ordered Mg₀.₇₅Zn₀.₂₅Sn₀.₅Si₀.₅N₂ (C2, No. 5)
functional: PET-MAD-S 1.6 (machine-learned potential)
enthalpy of formation: -0.82 eV atom⁻¹

CsCoO2 (C2/c)
functional: r2SCAN+U
enthalpy of formation: -1.37 eV atom⁻¹

Ga₂Mn₂O₁₁Sr₄ (Cmmm, No. 65)
functional: r²SCAN
enthalpy of formation: -2.52 eV atom⁻¹

F₂₂HgMo₄Na₁₁ (P1, No. 1)
functional: r2SCAN+U
enthalpy of formation: -2.79 eV atom⁻¹

Co₆TaTi (P6̄m2, No. 187)
functional: r²SCAN
enthalpy of formation: -0.06 eV atom⁻¹

Cl₃In₂S (R3̄m, No. 166)
functional: r2SCAN+rVV10
enthalpy of formation: -1.10 eV atom⁻¹

VPt8 (I4/mmm)
functional: r²SCAN
enthalpy of formation: -0.29 eV atom⁻¹

ClOTl (C2/m, No. 12)
functional: r2SCAN+rVV10
enthalpy of formation: -0.88 eV atom⁻¹

Nb5Rh (P63/mmc)
functional: PBE
enthalpy of formation: -0.02 eV atom⁻¹

SnBiAsTe (P-3m1)
functional: vdW-DF3-opt2
enthalpy of formation: -0.11 eV atom⁻¹

Br₃K (C2/c, No. 15)
functional: r2SCAN+rVV10
enthalpy of formation: -1.01 eV atom⁻¹

CuPtRa (P6₃/mmc, No. 194)
functional: r2SCAN+rVV10
enthalpy of formation: -0.39 eV atom⁻¹

α-PtO2 (P-3m1)
functional: r2SCAN+D4
enthalpy of formation: -0.59 eV atom⁻¹
measured: PtO2 (phase not stated): formation enthalpy = -134 kJ/mol (298 K)

AsO₅V (Cc, No. 9)
functional: r2SCAN+U
enthalpy of formation: -1.81 eV atom⁻¹

Cl₄NaRb₂Tl (R3̄m, No. 166)
functional: r2SCAN+rVV10
enthalpy of formation: -1.91 eV atom⁻¹

AuGa₂Pd₂Sr (Imma, No. 74)
functional: r²SCAN
enthalpy of formation: -0.72 eV atom⁻¹